Computed values

Within DFT-r2SCAN, the (001) facet of Ru₂Si (space group #62) (terminated by Ru over Si) is found to have a direction-averaged surface stress (tensile positive) of 2.3 N/m. CaMnGe (space group #129) (600 K) was studied in DFT-r2SCAN, where its frequency at which the normalised accumulated lattice thermal conductivity reaches 50% equals 76 1/cm and its frequency at which the normalised accumulated lattice thermal conductivity reaches 90% equals 170 1/cm. Na₂CrF₄ (space group #14) was studied in r2SCAN+U, where its rms vibrational amplitude of sodium along a single axis at T = 0 K equals 0.067 Å, its rms vibrational amplitude of chromium along a single axis at T = 0 K equals 0.046 Å and its rms vibrational amplitude of fluorine along a single axis at T = 0 K equals 0.067 Å. Within r2SCAN+U shifted to the HSE06 gap, Mn3Nb(PO4)4 (space group P1) is found to have a refractive index at 589 nm in a direction 43° from the a axis of 1.90, a principal index of refraction at λ = 589 nm with vibration direction 13° from c of 2.07 and a 589 nm refractive index along an indicatrix axis inclined at 41° to b of 2.21. Within r2SCAN+rVV10, C₁₂H₃₂Br₂CoO₁₀ (space group #2) is found to have an elastic constant C11 of 29.0 GPa, an elastic constant C12 of 8.3 GPa, an elastic constant C13 of 12.0 GPa, an elastic constant C22 of 26.6 GPa, an elastic constant C23 of 9.0 GPa and an elastic constant C33 of 27.6 GPa. Within r2SCAN+rVV10, KGe₃AsP₂ (space group #26) is found to have a ⟨V_Bader⟩(K) of 23.0 Å3, a ⟨V_Bader⟩(Ge) of 21.3 Å3, a ⟨V_Bader⟩(As) of 28.9 Å3 and a ⟨V_Bader⟩(P) of 30.8 Å3. Ba₂Au₆InGe (space group #12) was studied in DFT-r2SCAN, where its ε″ (interband, 3 eV) equals 6.0 and its ε″ (interband, 5 eV) equals 4.7. Within DFT-HSE06, a magnesium-on-aluminum antisite (Mg_Al) in MgAl₂O₄ spinel (space group #227) (remark: further charges may be stable) is found to have an E_ZPL (electron capture, initial charge 0) of 6.41 eV, a relaxation energy for electron capture in charge state 0 of 1.28 eV, an average phonon energy for electron capture in charge state 0 of 73 meV, a lower bound on the electron–phonon coupling strength (Huang–Rhys S) for electron capture at defect charge 0 of 17.5, a classical electron capture barrier ΔEb (initial charge 0) of 5.16 eV and an emission peak energy for radiative electron capture in charge state 0 of 5.13 eV. TiTa₂Mn₃ (space group #123) was studied in DFT-r2SCAN, where its ⟨V_Bader⟩(Ti) equals 9.9 Å3, its ⟨V_Bader⟩(Ta) equals 14.6 Å3 and its ⟨V_Bader⟩(Mn) equals 14.6 Å3. Tl₂MnBr₂Cl₂ (space group #12) was studied in DFT-HSE06, where its max abs(m) in Mn atomic spheres equals 4.44 Bohr magnetons. C in place of Si at the interface of Ti5Si3(0001) on Si(111) (1.95×10¹⁴ per cm²) was studied in DFT-HSE06 (remark: another sort of site lies lower; a lone dopant may differ; an idealized interface; the same calculation in r2SCAN failed its lab check), where its change in electron barrier height upon doping equals -0.10 eV. KRhSe₂ (space group #166) was studied in DFT-PBEsol, where its bulk modulus K equals 58 GPa. Au₂MnIn (space group #225) was studied in DFT-r2SCAN, where its per-atom electron population of the occupied In(5p) states equals 2.8 and its occupied In 5p band centre relative to EF equals -3.93 eV. Within r2SCAN+rVV10, C₁₄H₁₄N₂O₆Sn (space group #15) is found to have a computed direct band gap with SOC of 3.41 eV. Within r2SCAN+rVV10 with HSE06 band edges, Ru on B's site in h-BN (space group P63/mmc) is found to have a trap level Et − Ev (−/2−) of 5.26 eV and a trap level Et − Ev (2−/3−) of 5.44 eV. YPd₅S (space group #123) was studied in DFT-r2SCAN, where its lightness (L*) equals 76, its a* equals 2, its b* value equals 5 and its chroma C* equals 6.